Calculated properties

Within r2SCAN with HSE06 band edges, Ga<sub>i</sub> in Y<sub>4</sub>Ga<sub>2</sub>O<sub>9</sub> (#14) (remark: further charges may be stable) is found to have a (3+/+) defect level above the top of the valence band of 3.02 eV and a (3+/+) defect level below the bottom of the conduction band of 2.32 eV.
Within HSE, Br<sub>S</sub> in YPS (#62) (site 4c at 0.49 0.25 0.69) is found to have a (+/0) defect level above the top of the valence band of 0.89 eV and a (+/0) defect level below the bottom of the conduction band of 0.01 eV.
Te<sub>Zn</sub> in Zn<sub>3</sub>TeSe<sub>2</sub> (#9) (site 4a at 0.03 0.41 0.02) was studied in DD-RSH-CAM, where its (-/2-) defect level above the top of the valence band equals 2.23 eV and its (-/2-) defect level below the bottom of the conduction band equals 0.58 eV.
Within HSE, Li<sub>Be</sub> in Be<sub>2</sub>SnSiAs<sub>4</sub> (#82) (site 2c at 0 0.5 0.25) is found to have a (0/-) defect level above the top of the valence band of 0.03 eV and a (0/-) defect level below the bottom of the conduction band of 1.28 eV.
V<sub>Cs</sub> in CsHoCdTe<sub>3</sub> (#63) was studied in r2SCAN+rVV10 with HSE06 band edges (remark: 4f levels left out), where its (0/-) defect level above the top of the valence band equals 0.05 eV and its (0/-) defect level below the bottom of the conduction band equals 2.15 eV.
Se<sub>i</sub> in CdZn<sub>7</sub>Se<sub>8</sub> (#216) was studied in HSE, where its (+/0) defect level above the top of the valence band equals 0.37 eV and its (+/0) defect level below the bottom of the conduction band equals 1.85 eV.
Co<sub>Au</sub> in Au<sub>2</sub>(SeO<sub>3</sub>)<sub>2</sub>(SeO<sub>4</sub>) (#36) was studied in r2SCAN+rVV10 with HSE06 band edges, where its (+/0) defect level above the top of the valence band equals 0.73 eV, its (+/0) defect level below the bottom of the conduction band equals 1.94 eV and its (0/-) defect level above the top of the valence band equals 2.36 eV.
Within r2SCAN with HSE06 band edges, Cl<sub>O</sub> in witherite (BaCO<sub>3</sub>) (#62) (site 4c at 0.09 0.25 0.6) is found to have a (+/0) defect level above the top of the valence band of 2.94 eV, a (+/0) defect level below the bottom of the conduction band of 3.34 eV, a (0/-) defect level above the top of the valence band of 3.67 eV and a (0/-) defect level below the bottom of the conduction band of 2.60 eV.
The Ge<sub>Y</sub>–H<sub>i</sub> pair in cubic Y<sub>2</sub>O<sub>3</sub> was studied in PBE0, where its (2+/0) defect level above the top of the valence band equals 3.61 eV and its (0/2-) defect level above the top of the valence band equals 4.51 eV.
F<sub>O</sub> in schafarzikite-type ZnSb<sub>2</sub>O<sub>4</sub> (site 8h at 0.14 0.4 0) was studied in HSE, where its (+/0) defect level above the top of the valence band equals 3.32 eV, its (+/0) defect level below the bottom of the conduction band equals 0.30 eV, its (0/-) defect level above the top of the valence band equals 3.48 eV and its (0/-) defect level below the bottom of the conduction band equals 0.15 eV.
Within r2SCAN with HSE06 band edges, As<sub>S</sub> in ternary skutterudite Ge<sub>3</sub>Ir<sub>2</sub>S<sub>3</sub> (#148) (site 18f at 0.05 0.6 0.1) is found to have a (0/-) defect level above the top of the valence band of 0.01 eV and a (0/-) defect level below the bottom of the conduction band of 1.58 eV.
Nb<sub>Zr</sub> in Ba<sub>2</sub>Zr<sub>7</sub>O<sub>16</sub> (#148) (site 3a at 0 0 0) was studied in HSE, where its (+/0) defect level above the top of the valence band equals 4.21 eV, its (+/0) defect level below the bottom of the conduction band equals 1.21 eV, its (0/-) defect level above the top of the valence band equals 4.67 eV, its (0/-) defect level below the bottom of the conduction band equals 0.75 eV, its (-/2-) defect level above the top of the valence band equals 5.23 eV and its (-/2-) defect level below the bottom of the conduction band equals 0.19 eV.
Within HSE, Si<sub>Ga</sub> in InGaAs<sub>2</sub> (#122) (remark: further charges may be stable) is found to have a (+/0) defect level above the top of the valence band of 0.86 eV and a (+/0) defect level below the bottom of the conduction band of 0.00 eV.
Interstitial Co in amorphous SiO2 (mean over sites) was studied in r²SCAN (remark: the same calculation in HSE06 failed its lab check; a learned potential made the glass), where its (2+/+) defect level above the top of the valence band equals 1.32 eV and its (+/0) defect level above the top of the valence band equals 4.37 eV.
Within PBE0, the F<sub>O</sub>–Ge<sub>La</sub> pair in A-type La<sub>2</sub>O<sub>3</sub> is found to have a (2+/0) defect level above the top of the valence band of 3.71 eV.
Within HSE, Al<sub>Sn</sub> in TiSnO<sub>4</sub> (#8) (site 2a at 0.68 0 0.15) (remark: further charges may be stable) is found to have a (+/-) defect level above the top of the valence band of 0.53 eV and a (+/-) defect level below the bottom of the conduction band of 3.14 eV.
In<sub>i</sub> in InGa<sub>3</sub>O<sub>6</sub> (#2) was studied in HSE (remark: further charges may be stable), where its (2+/+) defect level above the top of the valence band equals 3.40 eV, its (2+/+) defect level below the bottom of the conduction band equals 0.36 eV, its (+/0) defect level above the top of the valence band equals 3.73 eV and its (+/0) defect level below the bottom of the conduction band equals 0.03 eV.
H<sub>i</sub> in Ag<sub>2</sub>CdSnSeS<sub>3</sub> (#8) was studied in r2SCAN+rVV10 with HSE06 band edges, where its (+/0) defect level above the top of the valence band equals 1.11 eV and its (+/0) defect level below the bottom of the conduction band equals 0.02 eV.
Interstitial Y in LuY3O6 (C2) was studied in HSE (remark: further charges may be stable), where its (3+/2+) defect level above the top of the valence band equals 3.95 eV, its (3+/2+) defect level below the bottom of the conduction band equals 1.64 eV, its (2+/0) defect level above the top of the valence band equals 4.53 eV, its (2+/0) defect level below the bottom of the conduction band equals 1.07 eV, its (0/-) defect level above the top of the valence band equals 5.11 eV and its (0/-) defect level below the bottom of the conduction band equals 0.48 eV.
Within r²SCAN, the V<sub>Si</sub>–H<sub>i</sub> pair in hafnon (HfSiO<sub>4</sub>) (remark: the host may rearrange around v_Si–H_i(+1); the host may rearrange around v_Si–H_i(0)) is found to have a (+/0) defect level above the top of the valence band of 1.23 eV.
Within r2SCAN with HSE06 band edges, C<sub>N</sub> in YSc<sub>2</sub>N<sub>3</sub> (#164) (site 1b at 0 0 0.5) is found to have a (0/-) defect level above the top of the valence band of 0.47 eV and a (0/-) defect level below the bottom of the conduction band of 0.45 eV.
In<sub>Se</sub> in In<sub>2</sub>TeSe<sub>4</sub> (#87) was studied in HSE, where its (3+/2+) defect level above the top of the valence band equals 0.72 eV, its (3+/2+) defect level below the bottom of the conduction band equals 1.33 eV, its (2+/+) defect level above the top of the valence band equals 0.75 eV, its (2+/+) defect level below the bottom of the conduction band equals 1.30 eV, its (+/0) defect level above the top of the valence band equals 1.34 eV and its (+/0) defect level below the bottom of the conduction band equals 0.71 eV.
Within DD-RSH-CAM, V<sub>Se</sub> in MgBeSe<sub>2</sub> (#122) (remark: further charges may be stable) is found to have a (2+/+) defect level above the top of the valence band of 2.38 eV, a (2+/+) defect level below the bottom of the conduction band of 1.90 eV, a (+/0) defect level above the top of the valence band of 2.52 eV, a (+/0) defect level below the bottom of the conduction band of 1.76 eV, a (0/2-) defect level above the top of the valence band of 4.12 eV and a (0/2-) defect level below the bottom of the conduction band of 0.15 eV.
Within HSE, N on Te's site in Cu2InAlTe4 (I-42m) is found to have a (0/-) defect level above the top of the valence band of 0.05 eV and a (0/-) defect level below the bottom of the conduction band of 1.15 eV.
C<sub>Bi</sub> in Sr<sub>2</sub>ZnBiP (#11) was studied in DD-RSH-CAM, where its (0/-) defect level above the top of the valence band equals 0.00 eV and its (0/-) defect level below the bottom of the conduction band equals 0.92 eV.
Fe on Be's site in BeCN2 (I-42d) was studied in r2SCAN with HSE06 band edges, where its (2-/3-) defect level above the top of the valence band equals 4.93 eV and its (2-/3-) defect level below the bottom of the conduction band equals 0.87 eV.
Within r2SCAN+rVV10 with HSE06 band edges, Sm<sub>Cd</sub> in Cd<sub>2</sub>ZnTe<sub>2</sub>Se (#36) (remark: 4f levels left out) is found to have a (+/0) defect level above the top of the valence band of 1.73 eV and a (+/0) defect level below the bottom of the conduction band of 0.02 eV.
V<sub>Ba</sub> in hexagonal antiperovskite Ba<sub>3</sub>SbN (#194) was studied in HSE, where its (2+/+) defect level above the top of the valence band equals 0.23 eV and its (2+/+) defect level below the bottom of the conduction band equals 1.20 eV.
Within HSE, H<sub>i</sub> in CaCu<sub>2</sub>S<sub>2</sub> (#164) (remark: further charges may be stable) is found to have a (+/-) defect level above the top of the valence band of 1.02 eV and a (+/-) defect level below the bottom of the conduction band of 1.40 eV.
C<sub>N</sub> in Hf<sub>3</sub>O<sub>3</sub>N<sub>2</sub> (#8) (site 2a at 0.56 0 0.36) was studied in r2SCAN with HSE06 band edges (remark: further charges may be stable), where its (3+/0) defect level above the top of the valence band equals 1.38 eV, its (3+/0) defect level below the bottom of the conduction band equals 3.17 eV, its (0/-) defect level above the top of the valence band equals 1.52 eV and its (0/-) defect level below the bottom of the conduction band equals 3.03 eV.
Within r2SCAN with HSE06 band edges, O<sub>F</sub> in YOF (#62) is found to have a (0/-) defect level above the top of the valence band of 1.31 eV and a (0/-) defect level below the bottom of the conduction band of 5.35 eV.
Li<sub>Sr</sub> in Sr<sub>4</sub>SbAsO (#107) (site 4b at 0 0.5 0.16) was studied in HSE (remark: further charges may be stable), where its (0/-) defect level above the top of the valence band equals 0.02 eV and its (0/-) defect level below the bottom of the conduction band equals 1.72 eV.